DFT results

Within r2SCAN+rVV10, C9H14N2O2 (space group P2_1, No. 4) is found to have an energy above hull of 121 meV/atom, a cohesive energy of 4.62 eV/atom and a density of 1.39 g/cm³.
Cu15Rh2Sr2 (space group R-3m, No. 166) was studied in r²SCAN, where its electrons per atom (filled shells, Rh 4d) equals 8.6, its band centre from the Fermi level (filled shells, Rh 4d) equals -2.29 eV, its electrons per atom (filled shells, Cu 3d) equals 9.8 and its band centre from the Fermi level (filled shells, Cu 3d) equals -2.98 eV.
Within r²SCAN, Lu6Mn23 (space group Fm-3m, No. 225) is found to have a log moment slope with log volume of 0.69 and a hydrostatic bulk modulus of 71.6 GPa.
Within HSE, the MgNNi(110) surface (space group P4/mmm, No. 123) (d_slab = 13.2 Å) is found to have a calculated band gap of 0.00 eV.
Within r²SCAN, GaMnPd14 (space group P4/mmm, No. 123) is found to have a nearest neighbours (Pd–Ga) of 2.72 Å, a nearest neighbours (Pd–Pd) of 2.72 Å and a nearest neighbours (Mn–Pd) of 2.73 Å.
Within r2SCAN with HSE06 band edges, Y vacancy in Y3IrO6 (space group R-3) (remark: further charges may be stable) is found to have an emission width at 300 K (electron capture at charge -2) of 0.49 eV.
Within r2SCAN+SOC, ZrGeTe4 (space group Cmc21) (remark: The undoped crystal's own electrons and holes change the coefficient by 10 μV/K or more up to 10¹⁹ per cm³ at 600 K and up to 10¹⁹ at 900 K, and the second set's often at heavier doping and lower temperature too. Those values, of which some even have their sign reversed, hang on the gap, and on giving electrons and holes the same relaxation time. r2SCAN usually makes a gap too narrow. HSE06 gives these bands a gap of 0.62 eV) is found to have a undoped Seebeck coefficient with scattering by density of states (300 K) of 240 μV/K, a undoped Seebeck coefficient with scattering by density of states (600 K) of 116 μV/K and a undoped Seebeck coefficient with scattering by density of states (900 K) of 68 μV/K.
NaCl-type ThP(100)/tetragonal Ba2Nb5O9(001) was studied in r2SCAN+rVV10, where its work of separation equals 2.27 J/m², its shortest distance across equals 2.50 Å and its contact potential equals -0.176 eV.
The (10-11) surface of InGeBr3 (space group R-3) (12.2 Å film) was studied in optB88-vdW, where its calculated smallest direct gap equals 2.044 eV.
AgRuO4 (space group P-1) was studied in r2SCAN shifted to the HSE06 gap, where its calculated onset above band gap equals 0.03 eV, its onset of direct absorption at 10 per μm equals 1.39 eV, its direct absorption at 589 nm equals 52 per μm and its efficiency of an ideal solar cell 0.5 μm thick by direct absorption equals 32.5 %.
Mg3Ge2ZnO6 (space group Pm) was studied in r2SCAN+rVV10, where its formation energy equals -2.04 eV/atom.
Within r2SCAN+rVV10, Ba2ZnSnS5 (space group Cmc21) (at 300 K) is found to have a cubic forces at classical thermal displacements percent of harmonic of 20, a four phonon percent of heat carrying phonons scattering of 8 and a tunnelling percent of conductivity of 11.